According to DFT (r2SCAN), Yb₂Cu(BO₃)₂ (C2/m) has an energy above hull (E_hull) of 211 meV atom⁻¹, an E_coh of 6.05 eV atom⁻¹, a density of states at the Fermi level of 1.06 per eV per atom, a bare electronic specific heat coefficient γ of 27.4 mJ/(mol K²), a D_calc of 7.42 g/cm3 and a formation energy E_f calculated with spin–orbit coupling (SOC) of -2.659 eV atom⁻¹. According to DFT (r2SCAN), Sc₄GeAsTe₂ (P2/m) has an energy above hull (E_hull) of 14 meV atom⁻¹, an E_coh of 4.79 eV atom⁻¹, a density of states at the Fermi level of 0.33 per eV per atom, a bare electronic specific heat coefficient γ of 6.16 mJ/(mol K²), a D_calc of 5.23 g/cm3 and a formation energy E_f calculated with spin–orbit coupling (SOC) of -1.357 eV atom⁻¹. According to DFT (r2SCAN), Ti₂SbP (R3m) has an energy above hull (E_hull) of 70 meV atom⁻¹, an E_coh of 4.77 eV atom⁻¹, a density of states at the Fermi level of 0.19 per eV per atom, a bare electronic specific heat coefficient γ of 1.76 mJ/(mol K²), a D_calc of 5.71 g/cm3 and a formation energy E_f calculated with spin–orbit coupling (SOC) of -0.946 eV atom⁻¹. At the DFT (r2SCAN) level, La8CoAu2 (C2/m) shows an energy above hull (E_hull) of 48 meV atom⁻¹, an E_coh of 4.23 eV atom⁻¹, a density of states at the Fermi level of 0.98 per eV per atom, a bare electronic specific heat coefficient γ of 25.3 mJ/(mol K²), a D_calc of 7.24 g/cm3 and a formation energy E_f calculated with spin–orbit coupling (SOC) of -0.331 eV atom⁻¹. At the PBEsol+DMFT level, iron aluminum silicide (Fe₄Al₃Si) (P4/mmm) shows an electronic specific-heat coefficient γ of 34.616 mJ/(mol K²). At the PBEsol+DMFT level, YNi₂GeSb (Fmm2) shows an electronic specific-heat coefficient γ of 5.760 mJ/(mol K²). In the lab, CoSi (P213) shows a linear thermal expansion coefficient of 11.1 10⁻⁶/K (293 to 1073 K), a heat capacity of 10.6 cal/(mol K) (293 K) and a standard entropy of 10.3 cal/(mol K) (single crystal, 298 K). According to DFT (PBEsol), epsilon-CoSi has a lowest optical phonon frequency at Γ (imaginary shown as negative) of 202.8 cm-1, a mean linear thermal expansivity at 300 K of 8.271 ×10⁻⁶ K⁻¹, an average Grüneisen parameter at 300 K of 1.815, a heat capacity Cp at 300 K of 42.68 J/(mol K) and an absolute entropy at 298.15 K of 40.18 J/(mol K). At the DFT (r2SCAN) level, Y8C3Se4S (R-3m) shows an energy above hull (E_hull) of 3 meV atom⁻¹, an E_coh of 5.93 eV atom⁻¹, a density of states at the Fermi level of 0.23 per eV per atom, a bare electronic specific heat coefficient γ of 8.5 mJ/(mol K²) and a D_calc of 5.47 g/cm3. At the DFT (r2SCAN) level, scandium gold nitride (Sc₂AuN) (Cmcm) shows an energy above hull (E_hull) of 122 meV atom⁻¹, an E_coh of 5.46 eV atom⁻¹, a density of states at the Fermi level of 0.62 per eV per atom, a bare electronic specific heat coefficient γ of 5.88 mJ/(mol K²), a D_calc of 8.06 g/cm3 and a formation energy E_f calculated with spin–orbit coupling (SOC) of -1.416 eV atom⁻¹. At the DFT (r2SCAN) level, Si₂S₃O (C2) shows a mean linear thermal expansivity at 300 K of 8.473 ×10⁻⁶ K⁻¹, an average Grüneisen parameter at 300 K of 0.505, a heat capacity Cp at 300 K of 114.12 J/(mol K) and an absolute entropy at 298.15 K of 122.94 J/(mol K). According to DFT (r2SCAN), Ti₃C₂Sb (P6₃/mmc) has an energy above hull (E_hull) of 0.0 meV atom⁻¹, an E_coh of 6.16 eV atom⁻¹, a density of states at the Fermi level of 0.40 per eV per atom, a bare electronic specific heat coefficient γ of 5.64 mJ/(mol K²), a D_calc of 6.04 g/cm3 and a formation energy E_f calculated with spin–orbit coupling (SOC) of -0.852 eV atom⁻¹. According to DFT (r2SCAN), strontium copper vanadium selenide (SrCuVSe₃) (P2₁/m) has an energy above hull (E_hull) of 64 meV atom⁻¹, an E_coh of 4.22 eV atom⁻¹, a density of states at the Fermi level of 0.36 per eV per atom, a bare electronic specific heat coefficient γ of 5.04 mJ/(mol K²) and a D_calc of 5.49 g/cm3. According to r2SCAN+rVV10, cubic Rb₂Te has a S_vib(50 K) of 42.3 J/(mol K), a S_vib(100 K) of 85.8 J/(mol K), a S_vib(200 K) of 135.6 J/(mol K), a S_vib(298 K) of 165.0 J/(mol K), a S_vib(600 K) of 216.9 J/(mol K) and a S_vib(1000 K) of 255.3 J/(mol K). At the PBEsol+DMFT level, NiCu5Pd3 (Imm2) shows an electronic specific-heat coefficient γ of 13.653 mJ/(mol K²). At the PBEsol+DMFT level, C54 TiGe₂ (Fddd) (-1% uniaxial deformation along [001]) shows an electronic specific-heat coefficient γ of 2.697 mJ/(mol K²). According to r2SCAN+rVV10, Hg4Br (C2/m) has an E_coh of 1.07 eV atom⁻¹, a density of states at the Fermi level of 0.23 per eV per atom, a bare electronic specific heat coefficient γ of 2.65 mJ/(mol K²), a D_calc of 10.87 g/cm3 and a formation energy E_f calculated with spin–orbit coupling (SOC) of -0.167 eV atom⁻¹.